When the magnesium vanadium oxide Mg4VO5 (I4/m) (start: HSE06) is calculated with spin-polarised G₀W₀@HSE06, the energy of the lowest unoccupied d state relative to the CBM (G0W0 on HSE06) is 1.77 eV.